| compound | symmetry | functional | remark | volume per atom [Å³ per atom] |
|---|---|---|---|---|
| TlYO3 | Ibca | DFT-r2SCAN | - | 15 |
| AuAgCl5 | C2/m | DFT-PBEsol | doubtful: the cells may differ in a second way, such as a distortion that only some of them made, so their differences needn't come from the stated change | 28 |
| Rb2PaS3 | C2/m | r²SCAN+rVV10 | - | 30 |
| La2Ni4CuSb3 | P-4m2 | DFT-r2SCAN | - | 19 |
| Ga4Al3 | P63/m | DFT-r2SCAN | - | 19 |
| NaCe4S5 | I4/m | DFT-r2SCAN | - | 24 |
| TiNb6V | Cmmm | DFT-r2SCAN | - | 18 |
| TiCo6Ge6 | P6/mmm | DFT-r2SCAN | - | 13 |
| La2Hf2O7 pyrochlore | - | DFT-r2SCAN | - | 14 |
| fergusonite PrNbO4 | - | DFT-HSE06 | - | 14 |
| FeNi4Cd | F-43m | DFT-r2SCAN | - | 12 |
| K2Tl2OsO6 | C2/m | DFT-r2SCAN | - | 19 |